First-principles data

Cl2 Cu1 K1 (R-3m) by r2SCAN+rVV10 => unit cell volume (hexagonal axes, Z = 3) 406.1 Å³, volume per atom 33.84 Å³
Gd[B(OH)4](SO4)·2H2O (P2_1/m) by r2SCAN+rVV10 => unit cell volume 378.0 Å³, number of formula units Z 2
GeCl2 (Pnma) by SCAN+rVV10 => unit cell volume 346.7 Å³, number of atoms in the cell 12, volume per atom 28.89 Å³
Al1 As1 In2 Sb2 (Imm2) by PET-OMAD-S+D3(BJ) (machine-learned potential) => unit cell volume 351.2 Å³, number of atoms in the cell 12
Ca1 Cd2 In1 (Fm-3m) by PET-OMAD-S (machine-learned potential) => unit cell volume 372.9 Å³, number of formula units Z 4, volume per atom 23.31 Å³
zinc blende InSb (F-43m) by GGA-PBE => unit cell volume 294.8 Å³, number of atoms in the cell 8, volume per atom 36.85 Å³
CsPaAt6 (R-3m) by r2SCAN+rVV10 => unit cell volume (hexagonal axes) 1219 Å³, number of formula units Z 3, volume per atom 50.80 Å³
rhombohedral LaCrO3 by r²SCAN => unit cell volume (hexagonal axes, 30 atoms) 352.3 Å³
Ga2 Mg1 N2 (P6_3/mmc) by r²SCAN => unit cell volume (Z = 4) 232.0 Å³
post-perovskite MgGeO3 by DFT-LDA => unit cell volume (Z = 4) 180.9 Å³
Cd1 H6 Ru1 Sr1 (R3m) by r²SCAN => unit cell volume (hexagonal axes) 301.0 Å³, number of atoms in the cell 27, volume per atom 11.15 Å³
Bi1 La1 (Fm-3m) by r2SCAN+rVV10 => unit cell volume 290.9 Å³, number of formula units Z 4, volume per atom 36.36 Å³
A15 Mo3Ge (Pm-3n) by r²SCAN => unit cell volume 120.2 Å³, number of formula units Z 2, volume per atom 15.02 Å³
Mg1 Pd2 Zn5 (C2/m) by r²SCAN => unit cell volume 239.5 Å³, number of atoms in the cell 16, volume per atom 14.97 Å³
Sr3RuO6 (P21/c) by r²SCAN => unit cell volume (20 atoms) 291.0 Å³
Hg5 Mg1 Se4 Te2 (P3m1) by PBEsol+D3 => unit cell volume 360.8 Å³, number of formula units Z 1
Al1 As5 Ga7 P3 (Pm) by GGA-PBEsol => unit cell volume (16 atoms) 347.2 Å³
Si1 Sn1 Te3 (P-31m) by r2SCAN+rVV10 => unit cell volume (Z = 2) 314.8 Å³, volume per atom 31.48 Å³
Pt2CuAl (I-4m2) by PET-MAD-S 1.6 (machine-learned potential) => unit cell volume 112.7 Å³, number of formula units Z 2
C3 Hf1 Ta1 V1 (P-3m1) by PET-OMAD-S (machine-learned potential) => unit cell volume (12 atoms) 127.0 Å³
S4 Ta1 Tl3 (I-43m) by r²SCAN => unit cell volume (16 atoms) 466.4 Å³
Co2 Nb1 Si2 Ti1 (P2_1/m) by PET-OMat-S (machine-learned potential) => unit cell volume (12 atoms) 159.1 Å³, volume per atom 13.26 Å³
Bi1 Ca1 F1 S2 (P4/nmm) by r2SCAN+D3(BJ)-ATM => unit cell volume (Z = 2) 212.6 Å³, volume per atom 21.26 Å³
Cu5 La1 (F-43m) by HSE => unit cell volume 378.6 Å³, number of atoms in the cell 24
Al1 Ga1 Po1 Te4 (I-4) by r2SCAN+rVV10 => unit cell volume (Z = 2) 452.5 Å³
Au1 Ba6 Ni1 Pd2 (R3) by r²SCAN => unit cell volume (hexagonal axes, Z = 3) 1205 Å³, volume per atom 40.17 Å³
Co3 Fe2 Re3 (Pm) by SevenNet-l3i5 (machine-learned potential) => unit cell volume 99.72 Å³, number of atoms in the cell 8
Al5 As3 P2 (C2) by PET-MAD-S 1.6 (machine-learned potential) => unit cell volume 438.8 Å³, number of formula units Z 2, volume per atom 21.94 Å³
Mo2 O4 Zn1 (Ima2) by r²SCAN => unit cell volume 306.6 Å³, number of atoms in the cell 28
Al4 Fe7 Sn1 (P-3m1) by HSE (remark: doubtful) => unit cell volume 164.5 Å³, number of atoms in the cell 12, volume per atom 13.71 Å³
C12H14AgF6N6Sb (C2/c) by r2SCAN+rVV10 => unit cell volume 1542 Å³, number of atoms in the cell 160
Hg1 Rh5 Sn6 (P4/mmm) by r²SCAN => unit cell volume (12 atoms) 226.1 Å³